At the DFT (PBEsol) level, Ta2B (tantalum boride) (space group R3m) shows a resistivity times mean free path, ρλ (along c) of 59.62 10⁻¹⁶ Ω m².

According to r2SCAN meta-GGA, SrSiAsP (space group I212121) has a formation energy of -0.79 eV per atom.